Calculated properties

Task: estimate the r2SCAN+U result for orthorhombic Li2Co(PO4)F (Pnma, orthorhombic).
Answer: calculated least direct gap 3.62 eV